Computed values

As2 Fe3 in No. 164 | HSE06 (remark: doubtful: the cell isn't fully relaxed; another spin order may be lower) | magnetic moment per formula unit 10.14 μB
Ca1 La1 Sb1 in No. 139 | r2SCAN+rVV10 | net magnetic moment 0.00 μB per formula unit
Ag2 Co1 Ge1 Se4 in No. 31 | optB88-vdW (remark: not the ground state) | net magnetic moment 2.73 μB per formula unit
BaZn3O4 in Cmcm | r2SCAN | magnetic moment per formula unit 0.00 μB
Sr3ZnO in Pm-3m | r2SCAN+rVV10 | total spin moment 0.00 μB per formula unit
Eu1 Li1 Sb1 in No. 62 | r2SCAN+rVV10 | magnetic moment 7.00 μB per formula unit
Ca4P2O in I4/mmm | HSE06+D3 | magnetic moment 0.00 μB per formula unit
Cd1 Mg1 Te4 Zn2 in No. 121 | HSE06+D3 | net moment 0.00 μB/formula unit